Calculated properties

formula, symmetry, method, result
HfZr2Rh5, Pbam, r2SCAN meta-GGA, imaginary part of the interband dielectric function at 0.5 eV 44; imaginary part of the interband dielectric function at 0.75 eV 46; imaginary part of the interband dielectric function at 1 eV 41; imaginary part of the interband dielectric function at 1.25 eV 36; imaginary part of the interband dielectric function at 1.5 eV 30; imaginary part of the interband dielectric function at 2 eV 25
cobalt distannide, I4/mcm, r2SCAN meta-GGA, imaginary part of the interband dielectric function at 3 eV 30; imaginary part of the interband dielectric function at 5 eV 10
Pt5Au3, Cmmm, r2SCAN meta-GGA, imaginary part of the interband dielectric function at 3 eV 10; imaginary part of the interband dielectric function at 5 eV 4.8
BaAu5Ge2, Immm, r2SCAN meta-GGA, imaginary part of the interband dielectric function at 3 eV 11; imaginary part of the interband dielectric function at 5 eV 6.9
Mn6FeRu, Cmmm, r2SCAN meta-GGA, imaginary part of the interband dielectric function at 0.5 eV 36; imaginary part of the interband dielectric function at 0.75 eV 39; imaginary part of the interband dielectric function at 1 eV 42; imaginary part of the interband dielectric function at 1.25 eV 39; imaginary part of the interband dielectric function at 1.5 eV 31; imaginary part of the interband dielectric function at 2 eV 28
FeCoB, Fmmm, r2SCAN meta-GGA, imaginary part of the interband dielectric function at 0.5 eV 53; imaginary part of the interband dielectric function at 0.75 eV 50; imaginary part of the interband dielectric function at 1 eV 41; imaginary part of the interband dielectric function at 1.25 eV 34; imaginary part of the interband dielectric function at 1.5 eV 30; imaginary part of the interband dielectric function at 2 eV 20
Sc8C3NS4, R-3m, r2SCAN meta-GGA, imaginary part of the interband dielectric function at 3 eV 7.3; imaginary part of the interband dielectric function at 5 eV 7.7
Zr6C2O, Pnnm, r2SCAN meta-GGA, imaginary part of the interband dielectric function at 3 eV 11; imaginary part of the interband dielectric function at 5 eV 8.8
CaAgSi2, Cmcm, r2SCAN meta-GGA, imaginary part of the interband dielectric function at 0.5 eV 43; imaginary part of the interband dielectric function at 0.75 eV 43; imaginary part of the interband dielectric function at 1 eV 19; imaginary part of the interband dielectric function at 1.25 eV 17; imaginary part of the interband dielectric function at 1.5 eV 16; imaginary part of the interband dielectric function at 2 eV 13
LaNiSb, P6_3/mmc, r2SCAN meta-GGA, imaginary part of the interband dielectric function at 3 eV 11; imaginary part of the interband dielectric function at 5 eV 12
Y2MgGa3, Fmmm, r2SCAN meta-GGA, imaginary part of the interband dielectric function at 3 eV 15; imaginary part of the interband dielectric function at 5 eV 7.8
Sc3C2, R-3m, r2SCAN+rVV10, imaginary part of the interband dielectric function at 0.5 eV 0.54; imaginary part of the interband dielectric function at 0.75 eV 2.7; imaginary part of the interband dielectric function at 1 eV 8.9; imaginary part of the interband dielectric function at 1.25 eV 9.8; imaginary part of the interband dielectric function at 1.5 eV 11; imaginary part of the interband dielectric function at 2 eV 13
KNb4O6, P4/mmm, r2SCAN meta-GGA, imaginary part of the interband dielectric function at 0.5 eV 4.2; imaginary part of the interband dielectric function at 0.75 eV 5.2; imaginary part of the interband dielectric function at 1 eV 7.3; imaginary part of the interband dielectric function at 1.25 eV 8.0; imaginary part of the interband dielectric function at 1.5 eV 9.3; imaginary part of the interband dielectric function at 2 eV 13
BaZn2GaAl, I4mm, r2SCAN meta-GGA, imaginary part of the interband dielectric function at 3 eV 15; imaginary part of the interband dielectric function at 5 eV 4.3
YPt2Zn, R-3m, r2SCAN meta-GGA, imaginary part of the interband dielectric function at 3 eV 12; imaginary part of the interband dielectric function at 5 eV 6.1
ordered HfGa0.5Al1.5, R-3m, r2SCAN meta-GGA, imaginary part of the interband dielectric function at 3 eV 21; imaginary part of the interband dielectric function at 5 eV 11
Ba2ScZn3Sn4, P-4m2, r2SCAN meta-GGA, imaginary part of the interband dielectric function at 3 eV 17; imaginary part of the interband dielectric function at 5 eV 5.4
Ti3Ni2RhGa3, P-62m, r2SCAN meta-GGA, imaginary part of the interband dielectric function at 0.5 eV 29; imaginary part of the interband dielectric function at 0.75 eV 28; imaginary part of the interband dielectric function at 1 eV 30; imaginary part of the interband dielectric function at 1.25 eV 23; imaginary part of the interband dielectric function at 1.5 eV 25; imaginary part of the interband dielectric function at 2 eV 31
CaScB4, P6/mmm, r2SCAN meta-GGA, imaginary part of the interband dielectric function at 3 eV 8.2; imaginary part of the interband dielectric function at 5 eV 6.2
La6Sb3AsS2, C2/m, r2SCAN+rVV10, imaginary part of the interband dielectric function at 0.5 eV 2.0; imaginary part of the interband dielectric function at 0.75 eV 1.8; imaginary part of the interband dielectric function at 1 eV 1.4; imaginary part of the interband dielectric function at 1.25 eV 2.0; imaginary part of the interband dielectric function at 1.5 eV 4.3; imaginary part of the interband dielectric function at 2 eV 6.6
Ca2MgAu4Zn3, P-4m2, r2SCAN meta-GGA, imaginary part of the interband dielectric function at 3 eV 3.9; imaginary part of the interband dielectric function at 5 eV 5.4
Y2ZnGa3, P3m1, r2SCAN meta-GGA, imaginary part of the interband dielectric function at 3 eV 14; imaginary part of the interband dielectric function at 5 eV 9.5
ThMgHg, P-62m, r2SCAN meta-GGA, imaginary part of the interband dielectric function at 0.5 eV 56; imaginary part of the interband dielectric function at 0.75 eV 59; imaginary part of the interband dielectric function at 1 eV 52; imaginary part of the interband dielectric function at 1.25 eV 48; imaginary part of the interband dielectric function at 1.5 eV 38; imaginary part of the interband dielectric function at 2 eV 24
LaGa, Pm-3m, r2SCAN meta-GGA, imaginary part of the interband dielectric function at 3 eV 11; imaginary part of the interband dielectric function at 5 eV 6.5